Computed values

Q: What does DFT (r2SCAN) give for the (11-21) surface of BaAu5 (P6/mmm) (ending in BaAu4 over Au and, on the other side, ending in Au over BaAu4)?
A: The average surface energy is 0.71 J/m² and the azimuthally averaged mean surface stress (tensile > 0) is 1.6 N/m.

Q: What does DFT (r2SCAN) give for Ti5B2Te (I4/mcm)?
A: The total ms (with SOC) is 0.35 μB per formula unit.

Q: What does DFT (r2SCAN) give for rhombohedral NaVSe₂(011̄2) (R3̄m, rhombohedral) (top layer Se, then NaV)?
A: The vacuum work function is 4.67 eV.

Q: What does DFT (r2SCAN) give for FeCoAlGe (F-43m)?
A: The CIELAB lightness L* is 76, the a* (CIELAB colour) is 3, the b* (CIELAB color) is 6 and the chroma (C*ab) is 7.

Task: estimate the r²SCAN+rVV10 result for CsCaAs (P4/nmm).
Answer: splitting of the top two valence bands 0.00 eV

Q: What does DFT (r2SCAN) give for Au2AlBi (R-3m)?
A: The imaginary part of the interband dielectric function at 0.5 eV is 29, the imaginary part of the interband dielectric function at 0.75 eV is 45, the imaginary part of the interband dielectric function at 1 eV is 51, the imaginary part of the interband dielectric function at 1.25 eV is 41, the imaginary part of the interband dielectric function at 1.5 eV is 31 and the imaginary part of the interband dielectric function at 2 eV is 23.

Q: What does r²SCAN with spin–orbit coupling give for monoclinic Tl₃Y₂SbSe₆ (C2/m, monoclinic)?
A: The SOC-induced valence-band spin splitting is 0.00 meV, the linear-in-k valence-band spin-splitting parameter is 0.00 eV Å, the CB spin splitting is 0.00 meV and the linear spin-splitting coefficient of the conduction band is 0.00 eV Å.

Q: What does DFT (r2SCAN) give for monoclinic KPt₂Pb₂ (C2/m, monoclinic)?
A: The D(EF) is 0.51 per eV per atom.

Task: estimate the PET-OMat-S (machine-learned potential) result for trigonal LaAuZnBi₂ (P3m1, trigonal).
Answer: ΔEf -0.43 eV/atom

Task: estimate the DFT (r2SCAN) result for monoclinic Ca₃Hf₂NbN₆ (C2/m, monoclinic).
Answer: closest Nb–N contact distance 2.18 Å, closest Hf–N contact distance 2.23 Å and closest Ca–N contact distance 2.45 Å

Task: estimate the DFT (r2SCAN) result for YCo4B (P6/mmm).
Answer: plasma frequency 3.29 eV, r.m.s. Fermi speed 3.01 ×10⁵ m/s, resistivity–mean free path product (ρλ) 16.2 ×10⁻¹⁶ Ω m², plasma frequency along the direction where it is lowest 2.86 eV, maximum plasma energy ħω_p 4.03 eV and ρλ product along the best axis 14.4 ×10⁻¹⁶ Ω m²

Task: estimate the hybrid DFT (HSE06) result for RbCeHgTe3 (Cmcm).
Answer: calculated electronic band gap 1.79 eV

Task: estimate the r²SCAN+rVV10 result for the Bi–Ho antisite pair in rhombohedral K₄Ho₃BiTe₈ (R3̄m, rhombohedral) (charge: 0).
Answer: formation energy of a close antisite pair -0.02 eV

Task: estimate the DFT (r2SCAN) result for rhombohedral AgGa₂Al₂ (R3̄m, rhombohedral).
Answer: ρλ product along the least favorable axis 8.57 ×10⁻¹⁶ Ω m²

Q: What does DFT (r2SCAN) give for rhombohedral MnCN₂ (R3̄m, rhombohedral) (300 K)?
A: The cubic anharmonicity of the forces at classical thermal amplitudes as a percentage of the harmonic term is 16, the four-phonon percentage of the total scattering rate of heat-carrying phonons is 21 and the Wigner coherence term as a percentage of total κL is 4.

Q: What does DFT-PBEsol give for monoclinic Cu₄SnPbS₄Se₂ (Cm, monoclinic)?
A: The near-Fermi-level density of states (DOS, window half-width ≈ 0.4 eV) is 0.382 states/eV per atom.